{"compound": "TiFe6Al6", "space_group": "Immm", "method": "r2SCAN", "bulk modulus B0 [GPa]": 137}
{"compound": "monoclinic Ag2SnSe2", "space_group": "C2/c", "method": "r²SCAN+rVV10", "Vzz at the Ag nucleus [×10²¹ V/m²]": 11.9, "silver electric field gradient (EFG) asymmetry parameter": 0.79, "Vzz at the Sn nucleus [×10²¹ V/m²]": -9.74, "tin electric field gradient (EFG) asymmetry parameter": 0.59}
{"compound": "rhombohedral SrSn3Br8", "space_group": "R-3m", "method": "r²SCAN+rVV10", "energy above the convex hull [meV/atom]": 52, "cohesive energy [eV per atom]": 3.19, "ρ_calc [g/cm3]": 4.35, "formation energy with SOC [eV per atom]": -1.168}
{"compound": "tetragonal W2Pt5Cu2", "space_group": "I4/mmm", "method": "r2SCAN", "magnetic moment [μ_B/atom]": 0.00}
{"compound": "IrF3 (0001) [R-3c] covered by TaO2 (100) [P4_2/mnm]", "method": "r²SCAN+rVV10", "remark": "this method failed a lab check: work of separation", "interfacial work of separation [J/m²]": 2.74}
{"compound": "monoclinic CoSbSe", "space_group": "P2/m", "method": "r2SCAN", "computed VBM–CBM gap [eV]": 0.00}
{"compound": "Ta2Ti5WMo4", "space_group": "I4/mmm", "method": "PBEsol", "electronic density of states near the Fermi level (within about 0.4 eV) [states/eV per atom]": 1.354, "isotropic shear modulus μ (Hill approximation) [GPa]": 47.26, "Young's modulus (Voigt–Reuss–Hill average) [GPa]": 130.9, "highest phonon frequency at q = 0 for the cell used in the calculation [1/cm]": 254.3, "polycrystalline Poisson's ratio ν (Hill average)": 0.386, "polycrystalline P-wave velocity [km/s]": 4.992}
{"compound": "cubic Cd4LaY", "space_group": "F-43m", "method": "HSE06", "E_form [eV per atom]": -0.36}
{"compound": "cubic Zr3Pt", "space_group": "Pm-3n", "method": "r2SCAN", "DOS at EF [per eV per atom]": 1.21}
{"compound": "orthorhombic Ag2CrF5", "space_group": "Immm", "method": "r²SCAN+U", "bulk/shear modulus ratio": 3.08, "compressional wave velocity [km/s]": 4.24, "speed of sound (transverse waves) [km/s]": 2.02, "vm [km/s]": 2.27, "TD [K]": 284, "minimum lattice contribution to the thermal conductivity [W/m·K]": 0.81}
{"compound": "tetragonal SiPtO4", "space_group": "I4_1md", "method": "SevenNet-l3i5 (machine-learned potential)", "min. optical phonon freq. at Γ (imag. as negative) [1/cm]": 89.00}
{"compound": "triclinic Pd13Ge2", "space_group": "P-1", "system": "(11-2) surface plane, terminated by Pd13Ge2 over Pd13Ge2", "method": "r2SCAN", "workfunction [eV]": 5.03}
{"compound": "tetragonal LaBiCu2O2Se2", "space_group": "P4mm", "system": "Va_O", "method": "HSE06", "remark": "further charges may be stable", "transition level ε(0/2+) measured from the VBM [eV]": 0.55, "transition level ε(0/2+) measured down from the CBM [eV]": 0.46}
{"compound": "In2TeS", "space_group": "Pmn21", "method": "PBEsol", "remark": "without LO-TO splitting", "highest phonon wavenumber at q = 0 (without LO–TO splitting) [1/cm]": 284}
{"compound": "tetragonal RbAmS4", "space_group": "P4/nbm", "method": "r²SCAN+rVV10", "Vzz at the Rb nucleus [×10²¹ V/m²]": -4.85, "rubidium electric field gradient (EFG) asymmetry parameter": 0.00, "Rb quadrupolar coupling constant CQ (absolute value) [MHz]": 15.6, "highest nuclear quadrupole resonance frequency of rubidium [MHz]": 7.82, "Vzz at the S nucleus [×10²¹ V/m²]": 24.4, "sulfur electric field gradient (EFG) asymmetry parameter": 0.19}
{"compound": "trigonal Sr2CN2F2", "space_group": "P-3m1", "system": "-1% axial strain in the [1-100] direction", "method": "HSE06+BSE", "electron–hole binding energy of the lowest direct excitonic state [eV]": 1.321, "n(589 nm) with excitonic effects": 1.678}
{"compound": "triclinic CuNi3O7", "space_group": "P-1", "system": "(001) surface plane", "method": "r2SCAN", "specific surface energy [J/m²]": 0.33}
{"compound": "cubic CrAsTe", "space_group": "P2_13", "method": "r2SCAN", "pressure coefficient of the band gap dE_g/dP [meV/GPa]": 30.6, "computed hydrostatic deformation potential of the gap (dE_g/dlnV) [eV]": -2.35, "computed rate of change of the minimum vertical gap with the natural logarithm of volume [eV]": -1.88, "log-log slope of magnetic moment versus volume": 0.56, "K [GPa]": 76.8}
{"compound": "triclinic BiZn2VO6", "space_group": "P-1", "system": "N_O, 2i site at (0.44, 0.62, 0.19), under the growth conditions most favorable for the defect", "method": "r²SCAN with HSE06 band edges", "formation energy at the VBM for charge state +1 [eV]": 2.71, "formation energy at the VBM for charge state 0 [eV]": 3.36, "formation energy at the VBM for charge state -1 [eV]": 4.63}
{"compound": "tetragonal Ti3Fe2Be", "space_group": "P4/mmm", "method": "r2SCAN", "imaginary part of the dielectric constant due to interband transitions at 3 eV": 30, "imaginary part of the dielectric constant due to interband transitions at 5 eV": 8.9}
{"compound": "Ta9O21(PO4)", "space_group": "I-4", "method": "r2SCAN", "average QTAIM atomic volume of Ta [Å³]": 9.3, "average QTAIM atomic volume of P [Å³]": 2.7, "average QTAIM atomic volume of O [Å³]": 14.8}
{"compound": "orthorhombic Sr3Ga3Al2", "space_group": "Cmcm", "method": "r2SCAN", "ρ × λ (worst axis) [×10⁻¹⁶ Ω m²]": 79.2}
{"compound": "D03 TaW3", "method": "r2SCAN", "Drude plasma energy ħΩ_p [eV]": 6.94, "rms band velocity at the Fermi level [×10⁵ m/s]": 8.44, "figure of merit ρ0λ [×10⁻¹⁶ Ω m²]": 9.80}
{"compound": "monoclinic CaFe5O7", "space_group": "P2_1/m", "method": "r²SCAN+U", "energy separation to the next valence band of the same spin [eV]": 0.00}
{"compound": "rhombohedral Re6Se7I4", "space_group": "R3c", "system": "F_I, site 18b, x/a = 0.07, y/b = 0.4, z/c = 0.95", "method": "r²SCAN+rVV10 with HSE06 band edges", "PL band width W(300 K) for hole capture by the -1 state [eV]": 0.35}
{"compound": "CuAl3As2Se2", "space_group": "P-4m2", "system": "As vacancy", "method": "r²SCAN with HSE06 band edges", "remark": "further charges may be stable", "transition level ε(-/+) measured from the VBM [eV]": 0.95, "transition level ε(-/+) measured down from the CBM [eV]": 1.08, "transition level ε(2-/-) measured from the VBM [eV]": 1.95, "transition level ε(2-/-) measured down from the CBM [eV]": 0.08}
{"compound": "monoclinic Nd2AuP2O", "space_group": "C2/m", "system": "(20-1) surface plane, terminated by O over Nd and, on the other side, terminated by P over Au", "method": "r2SCAN", "avg. surface energy γs [J/m²]": 1.07, "isotropic part of the mean tensile surface stress [N/m]": 0.7}
{"compound": "tetragonal NaLaTi2O6", "space_group": "P4/mmm", "system": "(100) in-plane biaxial strain of -2%", "method": "r2SCAN", "atomic volume [Å3/atom]": 11.4}
{"compound": "rhombohedral BiSiSe3", "space_group": "R-3", "system": "(10-17) surface plane, terminated by Se over Se (out of SiSe), Si (out of SiSe), BiSe and Se, from the bulk band edges", "method": "r²SCAN+rVV10", "valence band maximum below the vacuum level [eV]": 5.31}
{"compound": "orthorhombic La2AgZn", "space_group": "Pmm2", "method": "r2SCAN", "dNN(La–Ag) [Å]": 3.17, "dNN(Ag–Zn) [Å]": 3.22, "dNN(La–Zn) [Å]": 3.22}
{"compound": "tetragonal CoNi3Cu4", "space_group": "I4/mmm", "system": "P = 15 GPa", "method": "PBEsol", "atomic volume [Å3/atom]": 10.2}
{"compound": "orthorhombic Sc8CoAl2", "space_group": "Immm", "method": "r2SCAN", "magnetic moment [μ_B/atom]": 0.30}